{"formula": "BaMgZn2Ga2", "sg": "P-3m1", "xc": "optB88-vdW", "N(E) within ~0.2 eV of E_F [states/eV per atom]": 0.436}
{"formula": "BaGa3Al", "case": "(100) film, about 11 Å thick", "xc": "r2SCAN", "remark": "doubtful", "N(E) within ~0.2 eV of E_F [states/eV per atom]": 0.454}
{"formula": "Zr2GaB", "sg": "R-3m", "case": "+1% biaxial strain in the (11-20) plane, other dimensions held", "xc": "r²SCAN+SOC", "N(E) within ~0.2 eV of E_F [states/eV per atom]": 0.458, "average Fermi velocity [10⁵ m/s]": 4.759, "total energy per atom referenced to zero strain [meV/atom]": 2.910, "average of the two in-plane principal stresses (tension taken as positive) [GPa]": 2.522}
{"formula": "Co2NiPd3", "sg": "P3m1", "xc": "MGGAC", "N(E) within ~0.2 eV of E_F [states/eV per atom]": 0.950, "spin polarization around the Fermi energy [%]": -68.92, "highest spin magnetic moment among all atomic sites [μB]": 2.177}
{"formula": "LiMgPtSb (110)", "sg": "F-43m", "case": "9.1 Å film", "xc": "HSE06", "N(E) within ~0.2 eV of E_F [states/eV per atom]": 0.095}
{"formula": "MgSc2Au2", "sg": "P4/mbm", "case": "(100) surface, 11.5 Å film", "xc": "PBEsol", "remark": "doubtful: the cells may differ in a second way, such as a distortion that only some of them made, so their differences needn't come from the stated change", "N(E) within ~0.2 eV of E_F [states/eV per atom]": 0.771}
{"formula": "MoNi2Zn (110)", "sg": "P4/mmm", "case": "11.1 Å film", "xc": "PBEsol", "N(E) within ~0.2 eV of E_F [states/eV per atom]": 0.728}
{"formula": "WPt3", "sg": "Pm-3m", "xc": "HISS", "N(E) within ~0.2 eV of E_F [states/eV per atom]": 1.151, "average Fermi velocity [10⁵ m/s]": 3.396}
{"formula": "WFePt2 (110)", "sg": "P4/mmm", "case": "7.7 Å film", "xc": "PBEsol", "N(E) within ~0.2 eV of E_F [states/eV per atom]": 0.825, "spin polarization around the Fermi energy [%]": -19.74, "highest spin magnetic moment among all atomic sites [μB]": 3.085}
{"formula": "MnAu2", "sg": "I4/mmm", "xc": "MS-B86bl", "N(E) within ~0.2 eV of E_F [states/eV per atom]": 0.330, "average Fermi velocity [10⁵ m/s]": 8.275, "spin polarization around the Fermi energy [%]": -9.39, "highest spin magnetic moment among all atomic sites [μB]": 4.039, "expt.": "ordered moment = 3.04 μB (tetragonal, for Mn, 290 K)"}
{"formula": "CoTi2S4", "sg": "C2/m", "case": "at 2 GPa", "xc": "MS-PBEl", "N(E) within ~0.2 eV of E_F [states/eV per atom]": 0.573}
{"formula": "WNb2S6", "sg": "P-6m2", "case": "at 2 GPa", "xc": "GFN1-xTB (tight binding)", "remark": "doubtful: it relaxed to a cell whose proportions differ from the given one's by over 8%", "N(E) within ~0.2 eV of E_F [states/eV per atom]": 0.508}
{"formula": "SnPtS2Te2", "sg": "P2/m", "case": "-3.6% uniaxial strain along [100], other dimensions held", "xc": "LDA", "remark": "doubtful: it relaxed to a cell whose proportions differ from the given one's by over 8%", "N(E) within ~0.2 eV of E_F [states/eV per atom]": 0.348, "total energy per atom referenced to zero strain [meV/atom]": 4.347, "uniaxial tensile stress (negative in compression) [GPa]": -1.563}
{"formula": "NiTe (nickel(II) telluride)", "case": "two-dimensional (2D) nanosheet, two layers, turned 180°, Te over a deeper Te", "xc": "HSE06+D3(BJ)", "N(E) within ~0.2 eV of E_F [states/eV per atom]": 0.563}
{"formula": "B2 TiRu (110)", "case": "10.8 Å film", "xc": "PBEsol", "N(E) within ~0.2 eV of E_F [states/eV per atom]": 0.677}
{"formula": "YNi4Cd", "sg": "F-43m", "case": "+1% biaxial strain in the (001) plane, other dimensions held", "xc": "PBEsol", "N(E) within ~0.2 eV of E_F [states/eV per atom]": 0.770, "total energy per atom referenced to zero strain [meV/atom]": 2.553, "average of the two in-plane principal stresses (tension taken as positive) [GPa]": 3.206}
{"formula": "Si2CGe", "sg": "Fmm2", "case": "-0.8% uniaxial strain along [001]", "xc": "LDA", "N(E) within ~0.2 eV of E_F [states/eV per atom]": 0.059}
{"formula": "MgYPd2", "sg": "P4/mmm", "xc": "PBEsol", "N(E) within ~0.2 eV of E_F [states/eV per atom]": 0.402, "average Fermi velocity [10⁵ m/s]": 6.683, "G_VRH [GPa]": 34.20, "aggregate Young's modulus Y (VRH) [GPa]": 92.08, "stiffness matrix element C11 [GPa]": 124.6, "stiffness matrix element C12 [GPa]": 82.76}
{"formula": "Ba6Au2Al (100)", "sg": "Fmmm", "case": "5.7 Å film", "xc": "PBEsol", "N(E) within ~0.2 eV of E_F [states/eV per atom]": 1.177}
{"formula": "CdBi4Sb4Se", "sg": "R3m", "case": "on the lattice of CdIn4Sb4Se", "xc": "vdW-DF3-opt2", "N(E) within ~0.2 eV of E_F [states/eV per atom]": 0.522}
{"formula": "BaCaAu2Ag2", "sg": "P-3m1", "xc": "mBEEF", "N(E) within ~0.2 eV of E_F [states/eV per atom]": 0.358}
{"formula": "Mg2LaCu", "sg": "F-43m", "xc": "vdW-DF2", "N(E) within ~0.2 eV of E_F [states/eV per atom]": 0.515, "average Fermi velocity [10⁵ m/s]": 3.566}
{"formula": "Hf3ZrC2N2", "sg": "P-6m2", "xc": "r²SCAN+rVV10", "N(E) within ~0.2 eV of E_F [states/eV per atom]": 0.232}
{"formula": "Ge6SiC", "sg": "R3m", "case": "+1% uniaxial strain along [0001]", "xc": "HSE06", "N(E) within ~0.2 eV of E_F [states/eV per atom]": 0.056, "total energy per atom referenced to zero strain [meV/atom]": 1.181, "uniaxial tensile stress (negative in compression) [GPa]": 1.912}
{"formula": "Ca2ZnGa6 (110)", "sg": "C2/m", "case": "10.1 Å film", "xc": "PBEsol", "N(E) within ~0.2 eV of E_F [states/eV per atom]": 0.390}
{"formula": "ScSb2", "sg": "I4/mcm", "xc": "MS-B86bl", "N(E) within ~0.2 eV of E_F [states/eV per atom]": 0.657}
{"formula": "Ag3CuAl2", "sg": "P3m1", "xc": "HSE12s+SOC", "N(E) within ~0.2 eV of E_F [states/eV per atom]": 0.219}
{"formula": "IrPdCuAl", "sg": "F-43m", "case": "+1% uniaxial strain along [110]", "xc": "WC", "N(E) within ~0.2 eV of E_F [states/eV per atom]": 0.378, "average Fermi velocity [10⁵ m/s]": 5.375}
{"formula": "Ti6Y2N", "sg": "P-3m1", "case": "at 1.5 GPa", "xc": "LDA", "N(E) within ~0.2 eV of E_F [states/eV per atom]": 1.198}
{"formula": "Fe2Pd2Ni3", "sg": "C2/m", "case": "+1.6% biaxial strain in the (001) plane, other dimensions held", "xc": "r2SCAN", "N(E) within ~0.2 eV of E_F [states/eV per atom]": 0.814, "spin polarization around the Fermi energy [%]": -67.70, "highest spin magnetic moment among all atomic sites [μB]": 3.169}
{"formula": "Zn2LaSi2", "sg": "P4/mmm", "xc": "WC", "N(E) within ~0.2 eV of E_F [states/eV per atom]": 0.331}
{"formula": "Ti3Pd4", "sg": "I4/mmm", "xc": "PBEsol", "N(E) within ~0.2 eV of E_F [states/eV per atom]": 0.955}